DFT results

With PET-OMat-S (machine-learned potential), we obtain for LaCuNiGe2 in I-4m2 a lowest ω_opt(Γ) (< 0 if imaginary) of 57.83 1/cm.

Calculations on Rb2U3SnS8 (rubidium uranium tin sulfide) in R3m with r2SCAN+rVV10 yield an ab-plane hole mass of 7.6 mₑ.

With DFT-r2SCAN, we obtain for the Ta-Nb-Pt compound TaNb6Pt in Amm2 a smallest niobium–niobium separation d_min of 2.77 angstrom, a Ta–Nb nearest-neighbor distance of 2.79 angstrom and a Ta–Pt nearest-neighbor distance of 2.82 angstrom.

With DFT-HSE06, we obtain for the Li-Ag-Cu compound LiAgCu in P3m1 a volume of 15.0 Å³/atom.

Calculations on CaMgSnS4 (calcium magnesium tin sulfide) in P4122 with DFT-HSE06 yield a computed electronic band gap of 2.65 eV.

With DFT-r2SCAN, we obtain for the V-Mo compound VMo2 in Cmcm an abs. cross section per particle volume (small sphere in water, 400–700 nm) of 9.8 μm²/μm³ and an abs. cross section per particle volume (small sphere in water, 700–1350 nm) of 3.7 μm²/μm³.

Calculations on N vacancy in Mg2PN3 in Cmc21 (site 8b at 0.14 0.2 0.55) with DD-RSH-CAM (remark: further charges may be stable) yield an acceptor ionization energy (0/−) of 4.68 eV, a (0/−) CTL below the CBM of 1.34 eV, a (−/3−) CTL above the VBM of 5.46 eV and a (−/3−) CTL below the CBM of 0.56 eV.

With DFT-r2SCAN, we obtain for the Ca-La-Co compound CaLaCo2 in Amm2 an absolute value of eQV_zz/h at the lanthanum nucleus of 39.3 MHz and a frequency of the uppermost La NQR line of 8.00 MHz.

Calculations on Pd3ZnSb8 in R-3 with DFT-r2SCAN yield an abs. cross section per particle volume (small sphere in water, 400–700 nm) of 10 μm²/μm³ and an abs. cross section per particle volume (small sphere in water, 700–1350 nm) of 3.7 μm²/μm³.

Calculations on C17H19N in P-1 with r2SCAN+rVV10 yield a computed electronic band gap of 3.74 eV.

Calculations on AgCrF4 (silver chromium fluoride) in P21/c with r2SCAN+U yield an elastic modulus c11 of 92.5 GPa, an elastic modulus c12 of 54.3 GPa, an elastic modulus c13 of 43.3 GPa, an elastic modulus c22 of 98.8 GPa, an elastic modulus c23 of 62.6 GPa and an elastic modulus c33 of 110 GPa.

With SG4, we obtain for the Nb-Ir-Ga compound NbIrGa in P-62m a volume of 15.2 Å³/atom.

Calculations on the point defect Dy_Cd in CdZnSe2 (cadmium zinc selenide) in P-4m2 (at the allowed chemical potentials that minimize its formation energy) with r2SCAN+rVV10 with HSE06 band edges yield a formation energy with the Fermi level at midgap of 0.75 eV.

With r2SCAN+U shifted to the HSE06 gap, we obtain for CoCrF6 in P-1 a zero-frequency electronic refractive index of 1.78, an electronic contribution to the dielectric constant of 3.15, an optical constant n at 589 nm of 1.95, a zero-frequency electronic birefringence Δn(0) of 0.068, a birefringence Δn at 589 nm of 0.123 and a photon energy hν at the 1 per micron onset of direct absorption of 2.60 eV.

With MACE-MPA-0 (machine-learned potential), we obtain for the Ru-Al compound RuAl2 in Fddd (-1% (100) biaxial strain) a volume of 13.6 Å³/atom.

Calculations on ZnCoO3 (zinc cobalt oxide) in P-1 with r2SCAN+U yield an enthalpy of formation of -1.21 eV per atom.

Calculations on tellurium dioxide in C2 with DFT-r2SCAN yield a Fröhlich coupling constant α for electrons of 2.49, a polaron binding energy for electrons of 145 meV, an effective mass of the electron polaron of 1.7 mₑ, a Fröhlich α (holes) of 3.30, a binding energy of the hole polaron of 194 meV and a hole effective mass including the polaron correction of 3.9 mₑ.

With DFT-r2SCAN, we obtain for the Y-Ru-Ga compound Y2RuGa in P4/mmm an average Bader charge of Y of 1.53 e, an average Bader charge of Ru of -1.75 e and an average Bader charge of Ga of -1.30 e.

Calculations on Na2ThTe3 in C2/m with r2SCAN+rVV10 yield a mean energy of the filled tellurium 5p states measured from the valence band edge of -1.25 eV.

Calculations on holes in CsSrF3 in Pm-3m with HSE06 with spin–orbit coupling yield a peak τ-scaled power factor σS²/τ at 300 K of 65 ×10¹⁰ W/(m K² s), a peak τ-scaled power factor σS²/τ at 600 K of 68 ×10¹⁰ W/(m K² s) and a peak τ-scaled power factor σS²/τ at 900 K of 60 ×10¹⁰ W/(m K² s).

Calculations on MnHf4N5 (manganese hafnium nitride) in I4/m with DFT-r2SCAN yield a volume dependence of the magnetic moment, ∂ln m/∂ln V of 0.29 and a hydrostatic bulk modulus of 258 GPa.

Calculations on electrons as charge carriers in LiBaSb (lithium barium antimonide) in P63/mmc with HSE06 with spin–orbit coupling yield an absolute Seebeck coefficient S(T = 900 K) at doping level N = 1e+18 cm⁻³ of -640 uV/K, an absolute Seebeck coefficient S(T = 900 K) at doping level N = 1e+19 cm⁻³ of -463 uV/K, an absolute Seebeck coefficient S(T = 900 K) at doping level N = 1e+20 cm⁻³ of -271 uV/K and an absolute Seebeck coefficient S(T = 900 K) at doping level N = 1e+21 cm⁻³ of -115 uV/K.

Calculations on D019 Co3Pt with DFT-r2SCAN yield a density of states at the Fermi energy of 0.49 per eV per atom.

With DFT-r2SCAN, we obtain for the Cu-Au-Al compound Cu3AuAl2 in I41/amd (remark: metallic, and in good metals electrons carry most of the heat) a B/G of 2.62, a longitudinal speed of sound of 4.94 km s⁻¹, a transverse acoustic velocity of 2.48 km s⁻¹, an average sound velocity of 2.79 km s⁻¹, a θD of 349 K and a glass limit of κ_lat of 0.98 W m-1 K-1.

With PET-OMat-S (machine-learned potential), we obtain for Y2FeC2 in C2/m (+3% biaxial strain in the (001) plane) a total energy per atom referenced to zero strain of 19.44 meV atom⁻¹ and an average in-plane stress (tensile positive) of 6.311 GPa.

Calculations on the Ge_La–V_La center in hexagonal lanthana in P-3m1 with DFT-r2SCAN (remark: some electrons of Ge_La–v_La(-6) may be the host's own; Ge_La–v_La(-6) may not be converged; Ge_La–v_La can rearrange into a lower defect; the host may rearrange around Ge_La–v_La(-6)) yield a metastable (5−/6−) CTL above the VBM of 3.90 eV.

With DFT-r2SCAN, we obtain for NaNpF5 (sodium neptunium fluoride) in C2/c an energy separation to the next valence band of the same spin of 0.00 eV.

With DFT-r2SCAN, we obtain for the Mn-Cu-Ga-Al compound MnCuGaAl in Pmmm an abs. cross section per particle volume (small sphere in water, 400–700 nm) of 17 μm²/μm³ and an abs. cross section per particle volume (small sphere in water, 700–1350 nm) of 6.8 μm²/μm³.

With DFT-r2SCAN, we obtain for the Th-Ga compound ThGa2 in I41/amd an EFG Vzz (Th) of -1.71 ×10²¹ V/m², an asymmetry parameter η of the Th EFG tensor of 0.00, an absolute value of eQV_zz/h at the thorium nucleus of 128 MHz, a frequency of the uppermost Th NQR line of 38.5 MHz, an EFG Vzz (Ga) of -2.25 ×10²¹ V/m² and an asymmetry parameter η of the Ga EFG tensor of 0.19.

Calculations on La2Ni3MnGe4 (lanthanum nickel manganese germanide) in P-4m2 with DFT-HSE06 yield a DOS near EF (about ±0.2 eV) of 0.394 states/eV per atom and a maximum local spin moment of 4.233 μ_B.

With DFT-r2SCAN, we obtain for Hf3RhSi3 (hafnium rhodium silicide) in Cmcm an elastic modulus c11 of 288 GPa, an elastic modulus c12 of 105 GPa, an elastic modulus c13 of 140 GPa, an elastic modulus c22 of 351 GPa, an elastic modulus c23 of 77.7 GPa and an elastic modulus c33 of 320 GPa.

With DFT-r2SCAN, we obtain for Cu7 Li2 Nb1 Te12 V2(001) in Cmm2 a surface energy γ of 0.05 J/m2.